Simulation summary

We ran DD-RSH-CAM on interstitial O in Sr2(NO3)(OH)3 (P-62m) and found that its transition level above valence band (0/-2) is 5.32 eV and its transition level below conduction band (0/-2) is 2.21 eV.

When a thulium-for-magnesium substitution in MgGa₂SiN₄ (I4̄2m) is calculated with hybrid DFT (HSE06) (remark: 4f levels left out), the transition level above valence band (+1/0) is 4.15 eV and the transition level below conduction band (+1/0) is 0.05 eV.

When a tellurium vacancy in indium monotelluride (R3m) (at (0, 0, 0.49), Wyckoff 3a) is calculated with hybrid DFT (HSE06), the transition level above valence band (0/-1) is 0.60 eV, the transition level below conduction band (0/-1) is 0.42 eV, the transition level above valence band (-1/-2) is 0.75 eV and the transition level below conduction band (-1/-2) is 0.27 eV.

We ran DD-RSH-CAM on O vacancy in Ge2ON2 (Cmc21) and found that its transition level above valence band (+2/0) is 2.22 eV, its transition level below conduction band (+2/0) is 3.50 eV, its transition level above valence band (0/-1) is 5.42 eV and its transition level below conduction band (0/-1) is 0.30 eV.